Simulation summary

Calculations on IrNb$_5$Ta$_6$ (Immm) with r2SCAN meta-GGA yield a plasma frequency of 5.75 eV, a v$_F$,rms of 4.89 ×10⁵ m/s, a product of electrical resistivity ρ and carrier mean free path λ of 7.73 ×10⁻¹⁶ Ω m², a smallest principal plasma frequency of 4.89 eV, a ħω_p (max) of 6.83 eV and a ρ × λ (best axis) of 5.81 ×10⁻¹⁶ Ω m².